Computed values

## NiPt (Pmmn)
EAM (force field) results
G_VRH: 51.33 GPa
Young's modulus E in the Hill approximation: 142.2 GPa
Poisson's ratio (Hill): 0.385
longitudinal acoustic velocity (polycrystalline average): 4.071 km s⁻¹
S-wave velocity of the polycrystalline material: 1.758 km s⁻¹
Debye temperature from elastic constants: 253.6 K